Compound & Space group & Functional & Result \\
\hline
Cs2MnRhH6 & P-3m1 & r2SCAN & electron occupation of the 1s subshell per hydrogen atom 1.3; DOS-weighted average of E − E$_{F}$ over occupied H 1s states -5.62 eV \\
La$_{2}$Ni$_{4}$GaSi & #164 & r2SCAN & electron occupation of the 4s subshell per gallium atom 1.2; DOS-weighted average of E − E$_{F}$ over occupied Ga 4s states -7.25 eV; electron occupation of the 4p subshell per gallium atom 2.5; DOS-weighted average of E − E$_{F}$ over occupied Ga 4p states -2.91 eV; electron occupation of the 3p subshell per silicon atom 3.1; DOS-weighted average of E − E$_{F}$ over occupied Si 3p states -3.42 eV \\
Cs$_{2}$Ac$_{2}$IrO$_{7}$ & #167 & r2SCAN & electron occupation of the 5p subshell per cesium atom 5.9; Cs 5p-band center vs. VBM (occupied states) -7.37 eV; electron occupation of the 6d subshell per actinium atom 1.1; Ac 6d-band center vs. VBM (occupied states) -2.52 eV; electron occupation of the 5f subshell per actinium atom 0.4; Ac 5f-band center vs. VBM (occupied states) -2.26 eV \\
CaPt$_{3}$Ge$_{2}$ & #191 & r2SCAN & electron occupation of the 5d subshell per platinum atom 9.0; DOS-weighted average of E − E$_{F}$ over occupied Pt 5d states -4.03 eV; electron occupation of the 4s subshell per germanium atom 1.5; DOS-weighted average of E − E$_{F}$ over occupied Ge 4s states -9.85 eV; electron occupation of the 4p subshell per germanium atom 3.0; DOS-weighted average of E − E$_{F}$ over occupied Ge 4p states -4.71 eV \\
Y$_{2}$Pd$_{8}$As & #123 & r2SCAN & electron occupation of the 4d subshell per yttrium atom 2.0; DOS-weighted average of E − E$_{F}$ over occupied Y 4d states -2.97 eV; electron occupation of the 4d subshell per palladium atom 9.3; DOS-weighted average of E − E$_{F}$ over occupied Pd 4d states -3.03 eV; electron occupation of the 4s subshell per arsenic atom 1.6; DOS-weighted average of E − E$_{F}$ over occupied As 4s states -12.35 eV \\
Y$_{4}$Fe$_{2}$Ga$_{5}$ & #10 & r2SCAN & electron occupation of the 4d subshell per yttrium atom 2.0; DOS-weighted average of E − E$_{F}$ over occupied Y 4d states -1.94 eV; electron occupation of the 3d subshell per iron atom 6.7; DOS-weighted average of E − E$_{F}$ over occupied Fe 3d states -2.47 eV; electron occupation of the 4s subshell per gallium atom 1.1; DOS-weighted average of E − E$_{F}$ over occupied Ga 4s states -6.43 eV \\
C$_{12}$H$_{30}$IN$_{6}$NaO$_{6}$ & #148 & r2SCAN+rVV10 & electron occupation of the 1s subshell per hydrogen atom 0.6; H 1s-band center vs. VBM (occupied states) -5.67 eV; electron occupation of the 5p subshell per iodine atom 5.7; I 5p-band center vs. VBM (occupied states) -0.14 eV \\
SrPt$_{2}$CuSi$_{2}$ & #164 & r2SCAN & electron occupation of the 5d subshell per platinum atom 9.1; DOS-weighted average of E − E$_{F}$ over occupied Pt 5d states -4.30 eV; electron occupation of the 3d subshell per copper atom 9.7; DOS-weighted average of E − E$_{F}$ over occupied Cu 3d states -3.29 eV; electron occupation of the 3p subshell per silicon atom 3.1; DOS-weighted average of E − E$_{F}$ over occupied Si 3p states -4.05 eV \\
Y3Sc7Ni4 & C2/m & r2SCAN & electron occupation of the 4d subshell per yttrium atom 2.2; DOS-weighted average of E − E$_{F}$ over occupied Y 4d states -1.51 eV; electron occupation of the 3d subshell per scandium atom 1.9; DOS-weighted average of E − E$_{F}$ over occupied Sc 3d states -1.32 eV; electron occupation of the 3d subshell per nickel atom 8.9; DOS-weighted average of E − E$_{F}$ over occupied Ni 3d states -2.09 eV \\
NaTl$_{2}$InF$_{6}$ & #225 & r2SCAN & electron occupation of the 6s subshell per thallium atom 1.8; Tl 6s-band center vs. VBM (occupied states) -1.66 eV; electron occupation of the 6p subshell per thallium atom 0.4; Tl 6p-band center vs. VBM (occupied states) -2.40 eV; electron occupation of the 5s subshell per indium atom 0.4; In 5s-band center vs. VBM (occupied states) -4.70 eV \\
Ba2Br3Cl & P-4m2 & r2SCAN+rVV10 & electron occupation of the 5p subshell per barium atom 6.0; Ba 5p-band center vs. VBM (occupied states) -11.06 eV; electron occupation of the 4p subshell per bromine atom 5.8; Br 4p-band center vs. VBM (occupied states) -1.10 eV; electron occupation of the 3p subshell per chlorine atom 5.8; Cl 3p-band center vs. VBM (occupied states) -1.43 eV \\
lanthanum aluminum germanide & #109 & r2SCAN & electron occupation of the 4s subshell per germanium atom 1.2; DOS-weighted average of E − E$_{F}$ over occupied Ge 4s states -9.47 eV; electron occupation of the 4p subshell per germanium atom 3.0; DOS-weighted average of E − E$_{F}$ over occupied Ge 4p states -3.15 eV \\
SrCaCuGa & #38 & r2SCAN & electron occupation of the 3d subshell per copper atom 9.8; DOS-weighted average of E − E$_{F}$ over occupied Cu 3d states -3.03 eV; electron occupation of the 4s subshell per gallium atom 1.6; DOS-weighted average of E − E$_{F}$ over occupied Ga 4s states -6.08 eV; electron occupation of the 4p subshell per gallium atom 3.4; DOS-weighted average of E − E$_{F}$ over occupied Ga 4p states -1.57 eV \\
Rb3Ag2RhCl9 & #164 & r2SCAN+rVV10 & electron occupation of the 4p subshell per rubidium atom 6.0; DOS-weighted average of E − E$_{F}$ over occupied Rb 4p states -9.56 eV; electron occupation of the 4d subshell per silver atom 9.6; DOS-weighted average of E − E$_{F}$ over occupied Ag 4d states -3.20 eV; electron occupation of the 4d subshell per rhodium atom 7.6; DOS-weighted average of E − E$_{F}$ over occupied Rh 4d states -1.93 eV \\
CsTlPuCl$_{6}$ & #9 & r2SCAN+U & electron occupation of the 5p subshell per cesium atom 6.0; Cs 5p-band center vs. VBM (occupied states) -6.13 eV; electron occupation of the 6s subshell per thallium atom 1.9; Tl 6s-band center vs. VBM (occupied states) -2.87 eV; electron occupation of the 6p subshell per thallium atom 0.6; electron occupation of the 6d subshell per plutonium atom 2.3 \\
platinum(VI) fluoride & #62 & r2SCAN+rVV10 & electron occupation of the 5d subshell per platinum atom 6.8; DOS-weighted average of E − E$_{F}$ over occupied Pt 5d states -5.56 eV; electron occupation of the 2p subshell per fluorine atom 5.4; DOS-weighted average of E − E$_{F}$ over occupied F 2p states -3.17 eV \\
C$_{26}$H$_{28}$N$_{4}$O$_{10}$ & #2 & r2SCAN+rVV10 & electron occupation of the 2p subshell per carbon atom 2.6; C 2p-band center vs. VBM (occupied states) -4.97 eV; electron occupation of the 1s subshell per hydrogen atom 0.7; H 1s-band center vs. VBM (occupied states) -4.99 eV; electron occupation of the 2p subshell per oxygen atom 4.6; O 2p-band center vs. VBM (occupied states) -3.06 eV \\
Pd$_{7}$Al$_{2}$Sn & #139 & r2SCAN & electron occupation of the 5p subshell per tin atom 2.4; DOS-weighted average of E − E$_{F}$ over occupied Sn 5p states -4.14 eV \\
fluorite-type PtSn2 & Fm-3m & r2SCAN & electron occupation of the 5d subshell per platinum atom 9.0; DOS-weighted average of E − E$_{F}$ over occupied Pt 5d states -4.15 eV; electron occupation of the 5s subshell per tin atom 1.5; DOS-weighted average of E − E$_{F}$ over occupied Sn 5s states -7.70 eV; electron occupation of the 5p subshell per tin atom 2.5; DOS-weighted average of E − E$_{F}$ over occupied Sn 5p states -4.15 eV \\
cesium titanium(IV) chloride & #225 & r2SCAN+rVV10 & electron occupation of the 5p subshell per cesium atom 6.0; Cs 5p-band center vs. VBM (occupied states) -5.71 eV; electron occupation of the 3d subshell per titanium atom 2.4; electron occupation of the 3p subshell per chlorine atom 5.5; Cl 3p-band center vs. VBM (occupied states) -1.34 eV \\
Ag$_{2}$PdIrF$_{8}$ & #2 & r2SCAN & electron occupation of the 4d subshell per silver atom 9.9; Ag 4d-band center vs. VBM (occupied states) -1.25 eV; electron occupation of the 4d subshell per palladium atom 8.5; Pd 4d-band center vs. VBM (occupied states) -1.37 eV; electron occupation of the 5d subshell per iridium atom 6.5; Ir 5d-band center vs. VBM (occupied states) -3.39 eV \\
Ta2VSb & Ama2 & r2SCAN & electron occupation of the 5p subshell per antimony atom 3.5; DOS-weighted average of E − E$_{F}$ over occupied Sb 5p states -4.64 eV \\
AuAsOSe & #4 & r2SCAN & electron occupation of the 2p subshell per oxygen atom 4.8; O 2p-band center vs. VBM (occupied states) -4.45 eV; electron occupation of the 4p subshell per selenium atom 4.4; Se 4p-band center vs. VBM (occupied states) -2.93 eV \\
TaVPdAu & #99 & r2SCAN & electron occupation of the 5d subshell per tantalum atom 3.9; DOS-weighted average of E − E$_{F}$ over occupied Ta 5d states -2.50 eV; electron occupation of the 3d subshell per vanadium atom 3.9; DOS-weighted average of E − E$_{F}$ over occupied V 3d states -1.60 eV; electron occupation of the 4d subshell per palladium atom 9.2; DOS-weighted average of E − E$_{F}$ over occupied Pd 4d states -3.69 eV \\